Simulation summary

With DFT (r2SCAN), we obtain for YMnGa [Amm2] (remark: the magnetic order is undecided) a total spin moment of 0.00 μB per formula unit. With DFT (r2SCAN), we obtain for Na2CuW2O8 [P-1] (remark: another spin order may be lower) a total spin moment of 1.00 μB per formula unit.